Q: What does r2SCAN+U give for Sr3Fe2TiO9 [#164]?
A: The ΔHf is -2.6 eV per atom.

Task: estimate the PET-OMAD-S (machine-learned potential) result for NbV2Mo3 [#12].
Answer: ΔHf -0.1 eV per atom

Task: estimate the r2SCAN+rVV10 result for Sb3O6TeCl [#8].
Answer: ΔHf -1.3 eV per atom

Q: What does DFT (r2SCAN) give for Ni3Pd5 [#123]?
A: The ΔHf is 0.0 eV per atom.

Q: What does DFT (PBEsol) give for Cs4Ta3BiO12 [#229]?
A: The ΔHf is -2.2 eV per atom.

Q: What does DFT (r2SCAN) give for Ca2BiHfO6 [#146]?
A: The ΔHf is -2.8 eV per atom.

Task: estimate the DFT (r2SCAN) result for Ca8In2SiN4 [#72].
Answer: ΔHf -1.0 eV per atom

Q: What does DFT (PBEsol) give for Mo2MnAlGe5 [#5]?
A: The ΔHf is -0.2 eV per atom.

Task: estimate the DFT (PBEsol) result for In3As2Sb [#156].
Answer: ΔHf -0.1 eV per atom

Task: estimate the DFT (r2SCAN) result for LaTl2Sn [P4/mmm].
Answer: ΔHf -0.5 eV per atom

In the lab, ThS (Fm-3m) shows a formation enthalpy of -399.6 kJ/mol (cubic, 298 K).
Task: estimate the r2SCAN0 result for ThS [Fm-3m].
Answer: ΔHf -2.1 eV per atom

Q: What does r2SCAN+rVV10 give for ordered Sr0.5Ca0.5N2 [#5] (remark: doubtful: it includes the strain energy of another functional's geometry)?
A: The ΔHf is -0.7 eV per atom.

Q: What does DFT (r2SCAN) give for TiVAl [#194]?
A: The ΔHf is -0.3 eV per atom.

Q: What does DFT (r2SCAN) give for Ta7V6 [#166]?
A: The ΔHf is -0.1 eV per atom.

Task: estimate the PET-OMat-S (machine-learned potential) result for Ca2LaPt2PdCd3 [#38].
Answer: ΔHf -0.8 eV per atom

Q: What does DFT (r2SCAN) give for Sr2PtGe2 [#12]?
A: The ΔHf is -0.8 eV per atom.

Q: What does r2SCAN+rVV10 give for RhOSe [#14]?
A: The ΔHf is -0.5 eV per atom.

Task: estimate the DFT (PBEsol) result for InCu3O2 [#3].
Answer: ΔHf -0.4 eV per atom

Q: What does DFT (r2SCAN) give for MgNi2B2 [#139]?
A: The ΔHf is -0.3 eV per atom.

Q: What does DFT (r2SCAN) give for In4AlSb5 [I-4m2]?
A: The ΔHf is -0.2 eV per atom.

Task: estimate the DFT (r2SCAN) result for Fe8Cu [#139].
Answer: ΔHf 0.0 eV per atom

Task: estimate the rVV10 result for C10F22 [#2].
Answer: ΔHf -1.5 eV per atom

Q: What does r2SCAN+U give for Ba2CrPuO6 [#225]?
A: The ΔHf is -3.1 eV per atom.

Task: estimate the DFT (r2SCAN) result for Pt6Cu5Ge [#65].
Answer: ΔHf -0.3 eV per atom